First-principles data

Compound	Space group	System	Functional	Seebeck coefficient at 900 K and a carrier concentration of 1e+18 cm⁻³ [μV K⁻¹]	Seebeck coefficient at 900 K and a carrier concentration of 1e+19 cm⁻³ [μV K⁻¹]	Seebeck coefficient at 900 K and a carrier concentration of 1e+20 cm⁻³ [μV K⁻¹]	Seebeck coefficient at 900 K and a carrier concentration of 1e+21 cm⁻³ [μV K⁻¹]
ordered PbZr<sub>0.5</sub>Ti<sub>0.5</sub>O<sub>3</sub>	Cm, no. 8	electrons	HSE06 + SOC	-653	-456	-264	-107